DFT results

r2SCAN+rVV10 predicts that C12H12N2 in #2 has a calculated E_g (direct) of 3.15 eV.
r2SCAN+U predicts that Fe8O9 in #2 has a calculated E_g (direct) of 1.34 eV.
HSE06 gives La2O2(O2) in C2/m a calculated E_g (direct) of 5.44 eV.
HSE06 gives Tb7RhBr12 in #148 (remark: 4f levels left out) a calculated E_g (direct) of 0.81 eV.
r2SCANh gives Pb4La4Ti7O24 in #139 a calculated E_g (direct) of 3.17 eV, a calculated E_g (with SOC) of 2.54 eV, a ρ_calc of 6.92 g/cm3 and an E_hull (compound itself excluded from the hull) of 27 meV per atom.
HSE06 gives ordered K0.6Na0.4I in #71 a calculated E_g (direct) of 4.80 eV, a calculated E_g (with SOC) of 4.46 eV and a calculated minimum direct band gap with spin-orbit coupling of 4.46 eV.
r²SCAN gives SrGeWO6 in #149 a calculated E_g (direct) of 3.08 eV and a calculated E_g (with SOC) of 2.97 eV.
HSE06 gives CaReO3 in Imm2 a calculated E_g (direct) of 2.32 eV, a calculated E_g (with SOC) of 2.26 eV and a calculated minimum direct band gap with spin-orbit coupling of 2.26 eV.
HSE06 gives AgCuO2 in #14 a calculated E_g (direct) of 1.37 eV, a calculated E_g (with SOC) of 0.96 eV and a calculated minimum direct band gap with spin-orbit coupling of 1.36 eV.
r2SCAN+U predicts that Na6Fe3(PO4)4 in #220 has a calculated E_g (direct) of 3.22 eV.
HSE06 predicts that PaBr3Cl in Cmcm has a calculated E_g (direct) of 2.97 eV.
r2SCAN+rVV10 predicts that C9H9N5O in #2 has a calculated E_g (direct) of 1.70 eV.
HSE06 predicts that TlBe2VF8 in R-3 has a calculated E_g (direct) of 3.80 eV and a calculated E_g (with SOC) of 3.80 eV.
HSE06 gives KHgScCl6 in #163 a calculated E_g (direct) of 4.12 eV, a calculated E_g (with SOC) of 4.08 eV and a calculated minimum direct band gap with spin-orbit coupling of 4.08 eV.
HSE06 predicts that AcTiO3Cl in C2/m has a calculated E_g (direct) of 5.05 eV, a calculated E_g (with SOC) of 4.86 eV and a calculated minimum direct band gap with spin-orbit coupling of 5.01 eV.
HSE06 gives C11H10N2O5S in #2 a calculated E_g (direct) of 5.35 eV and a calculated E_g (with SOC) of 5.30 eV.
HSE06 gives CsRbPtTe2 in #44 a calculated E_g (direct) of 2.35 eV, a calculated E_g (with SOC) of 1.64 eV and a calculated minimum direct band gap with spin-orbit coupling of 2.19 eV.
HSE06 predicts that C13H14N2O in #2 has a calculated E_g (direct) of 2.71 eV and a calculated E_g (with SOC) of 2.59 eV.
HSE06 gives Rb3Bi2PaO9 in #164 a calculated E_g (direct) of 0.98 eV, a calculated E_g (with SOC) of 0.74 eV and a calculated minimum direct band gap with spin-orbit coupling of 0.74 eV.
HSE06 gives Ce3BiO4Cl4 in Pmm2 a calculated E_g (direct) of 3.28 eV.
HSE06 predicts that tetragonal MgTi2O4 has a calculated E_g (direct) of 1.89 eV.
HSE06 gives KNa2IrN2 in #58 a calculated E_g (direct) of 3.48 eV, a calculated E_g (with SOC) of 3.28 eV and a calculated minimum direct band gap with spin-orbit coupling of 3.40 eV.
HSE06 gives La2MnCd2P4 in #194 a calculated E_g (direct) of 0.85 eV.
r2SCANh predicts that YCoHfN3 in #59 has a calculated E_g (direct) of 1.08 eV and a ρ_calc of 8.76 g/cm3.